First-principles data

1. RuCoSi₄ (space group R3̄m): SevenNet-l3i5 (machine-learned potential) conventional cell volume (hexagonal axes, 18 atoms) 250.5 Å³, volume per atom 13.92 Å³
2. Ga₂Te₂S (space group Imm2): r²SCAN+rVV10 cell volume V (10 atoms) 283.1 Å³
3. Ca₄Bi₃SbO₁₄ (space group C2/m): PBEsol cell volume V (44 atoms) 607.6 Å³
4. Zn₂TiSnO₆ (space group R3): PBEsol conventional cell volume (hexagonal axes, 30 atoms) 326.5 Å³
5. W₂Mo₆Cr (space group P3̄m1): r2SCAN unit-cell volume (9 atoms) 138.2 Å³
6. Rh₂Al₃ (space group P3̄m1): HSE06 cell volume 75.79 Å³, number of formula units Z 1, volume per atom 15.16 Å³
7. Cu₂GeTe₃ (space group Imm2): r2SCAN unit cell volume 321.7 Å³, number of formula units Z 2
8. LaScGe (space group I4/mmm): PBEsol unit cell volume (12 atoms) 297.4 Å³
9. Cu₂Ge₃O₈ (space group C2/m): r2SCAN (remark: not the ground state) unit cell volume (Z = 2) 267.9 Å³
10. Al₂TeS₅ (space group P1): r²SCAN+rVV10 unit cell volume 191.3 Å³, number of formula units Z 1
11. NiAlGa (space group Amm2): PBEsol cell volume V 177.7 Å³, number of formula units Z 4
12. beta-brass (CuZn) (space group Pm3̄m): PBEsol unit cell volume (2 atoms) 24.76 Å³, volume per atom 12.38 Å³